Computed values

When Ni$_{3}$O$_{4}$ (#227) is calculated with r2SCAN+U, the imaginary part of the interband dielectric function at 0.5 eV is 7.6, the imaginary part of the interband dielectric function at 0.75 eV is 1.8, the imaginary part of the interband dielectric function at 1 eV is 3.2, the imaginary part of the interband dielectric function at 1.25 eV is 7.0, the imaginary part of the interband dielectric function at 1.5 eV is 7.2 and the imaginary part of the interband dielectric function at 2 eV is 6.2.

When SmRu$_{3}$B$_{2}$ (#191) is calculated with r2SCAN, the imaginary part of the interband dielectric function at 3 eV is 16 and the imaginary part of the interband dielectric function at 5 eV is 7.1.

When AgZn6Al2 (C2/m) is calculated with r2SCAN, the imaginary part of the interband dielectric function at 0.5 eV is 22, the imaginary part of the interband dielectric function at 0.75 eV is 12, the imaginary part of the interband dielectric function at 1 eV is 13, the imaginary part of the interband dielectric function at 1.25 eV is 20, the imaginary part of the interband dielectric function at 1.5 eV is 32 and the imaginary part of the interband dielectric function at 2 eV is 43.

When LaNi$_{2}$Au$_{3}$ (#44) is calculated with r2SCAN, the imaginary part of the interband dielectric function at 3 eV is 13 and the imaginary part of the interband dielectric function at 5 eV is 7.6.

When BaCa3Ni (Pmn21) is calculated with r2SCAN+rVV10, the imaginary part of the interband dielectric function at 0.5 eV is 66, the imaginary part of the interband dielectric function at 0.75 eV is 48, the imaginary part of the interband dielectric function at 1 eV is 30, the imaginary part of the interband dielectric function at 1.25 eV is 23, the imaginary part of the interband dielectric function at 1.5 eV is 15 and the imaginary part of the interband dielectric function at 2 eV is 9.9.

We ran r2SCAN+rVV10 on La$_{4}$IrNSe$_{2}$ (#10) and found that its imaginary part of the interband dielectric function at 3 eV is 10 and its imaginary part of the interband dielectric function at 5 eV is 9.6.

We ran r2SCAN on Y$_{3}$AuGa$_{12}$ (#123) and found that its imaginary part of the interband dielectric function at 3 eV is 15 and its imaginary part of the interband dielectric function at 5 eV is 5.5.

When Ti$_{2}$CSe (#194) is calculated with r2SCAN, the imaginary part of the interband dielectric function at 3 eV is 8.7 and the imaginary part of the interband dielectric function at 5 eV is 13.

We ran r2SCAN on NdPdSn (#62) and found that its imaginary part of the interband dielectric function at 0.5 eV is 34, its imaginary part of the interband dielectric function at 0.75 eV is 21, its imaginary part of the interband dielectric function at 1 eV is 21, its imaginary part of the interband dielectric function at 1.25 eV is 23, its imaginary part of the interband dielectric function at 1.5 eV is 18 and its imaginary part of the interband dielectric function at 2 eV is 13.

When Ta$_{4}$GeB$_{2}$As (#187) is calculated with r2SCAN, the imaginary part of the interband dielectric function at 0.5 eV is 28, the imaginary part of the interband dielectric function at 0.75 eV is 27, the imaginary part of the interband dielectric function at 1 eV is 29, the imaginary part of the interband dielectric function at 1.25 eV is 32, the imaginary part of the interband dielectric function at 1.5 eV is 24 and the imaginary part of the interband dielectric function at 2 eV is 19.

When LaIr$_{6}$Ge$_{6}$ (#191) is calculated with r2SCAN, the imaginary part of the interband dielectric function at 0.5 eV is 71, the imaginary part of the interband dielectric function at 0.75 eV is 18, the imaginary part of the interband dielectric function at 1 eV is 13, the imaginary part of the interband dielectric function at 1.25 eV is 18, the imaginary part of the interband dielectric function at 1.5 eV is 21 and the imaginary part of the interband dielectric function at 2 eV is 18.

When TbPdGa$_{2}$ (#63) is calculated with r2SCAN, the imaginary part of the interband dielectric function at 3 eV is 11 and the imaginary part of the interband dielectric function at 5 eV is 10.

When Ca$_{2}$Rh$_{5}$ZnAs$_{2}$ (#127) is calculated with r2SCAN, the imaginary part of the interband dielectric function at 3 eV is 10 and the imaginary part of the interband dielectric function at 5 eV is 6.9.

We ran r2SCAN on CeRhAsN (P4/nmm) and found that its imaginary part of the interband dielectric function at 0.5 eV is 18, its imaginary part of the interband dielectric function at 0.75 eV is 16, its imaginary part of the interband dielectric function at 1 eV is 13, its imaginary part of the interband dielectric function at 1.25 eV is 17, its imaginary part of the interband dielectric function at 1.5 eV is 18 and its imaginary part of the interband dielectric function at 2 eV is 18.

We ran r2SCAN on Ca$_{2}$NiCu$_{2}$ (#71) and found that its imaginary part of the interband dielectric function at 0.5 eV is 46, its imaginary part of the interband dielectric function at 0.75 eV is 25, its imaginary part of the interband dielectric function at 1 eV is 24, its imaginary part of the interband dielectric function at 1.25 eV is 22, its imaginary part of the interband dielectric function at 1.5 eV is 18 and its imaginary part of the interband dielectric function at 2 eV is 12.

When Au$_{2}$F (#5) is calculated with r2SCAN, the imaginary part of the interband dielectric function at 3 eV is 9.6 and the imaginary part of the interband dielectric function at 5 eV is 7.4.